First-principles data

Q: What does HSE06 give for Ag2Rb4SbP in Amm2?
A: The theoretical least direct gap is 1.83 eV, the theoretical band gap with spin-orbit coupling is 1.80 eV and the theoretical least direct gap with spin-orbit coupling is 1.80 eV.

Q: What does r²SCAN give for Cu8TeS5 in F-43m?
A: The permittivity at 633 nm (ε1) is 1.8 and the permittivity at 633 nm (ε2) is 1.4.

Task: estimate the r²SCAN result for Ru2Ge3 in Pbcn (at 300 K).
Answer: cubic forces at classical thermal displacements percent of harmonic 14, four phonon percent of heat carrying phonons scattering 6 and tunnelling percent of conductivity 20

Q: What does r2SCAN+rVV10 give for C6H14MgN8O14 in P-1?
A: The energy above hull is 464 meV/atom, the cohesive energy is 4.26 eV/atom and the density is 1.84 g/cm³.

Q: What does r²SCAN give for Ta2TeSe2 in P21/m?
A: The mean Bader charge (Ta) is 1.30 e, the mean Bader charge (Te) is -0.82 e and the mean Bader charge (Se) is -0.88 e.

Q: What does r2SCAN+rVV10 give for AgBiSe2 (silver bismuth selenide) in Fdd2?
A: The energy of formation is -0.29 eV/atom.
Measurements on AgBiSe2 (P-3m1) find a formation enthalpy of -94.1 kJ/mol (298 K, EMF).

Q: What does r²SCAN give for GaAu4MgSc2 in R-3m?
A: The theoretical band gap is 0.00 eV.

Task: estimate the r2SCAN+rVV10 result for CrPSeS3 in C2/m (at 300 K).
Answer: median free path (heat carriers) 78 nm, median speed (heat carriers) 2.7 km/s and median lifetime (heat carriers) 26 ps